{"compound": "Rb2SrV4O12", "space_group": "P4/nbm", "method": "r2SCAN meta-GGA", "max. phonon frequency [cm⁻¹]": 1035, "highest longitudinal-optic mode frequency at the Brillouin zone centre [cm⁻¹]": 1026, "average phonon wavenumber [cm⁻¹]": 362, "θ_D (from mean phonon frequency) [K]": 695, "largest phonon DOS gap [cm⁻¹]": 111, "vibrational zero-point energy [meV atom⁻¹]": 67.4}